Computed values

compound & symmetry & functional & remark & result \\
\hline
CeCo2Be2 & I4/mmm & GGA-PBE & - & total spin moment 0.00 μB per formula unit \\
Hf2Pd9Hg & P4/mmm, No. 123 & r²SCAN & - & magnetic moment 0.00 μB/formula unit \\
WCoNi2Al4 & P4/mmm, No. 123 & HSE & another spin order may be lower & total spin moment per formula unit 1.84 μB \\
RbCuHfTe3 & Cmcm, No. 63 & r2SCAN+rVV10 & - & net moment per formula unit 0.00 μB \\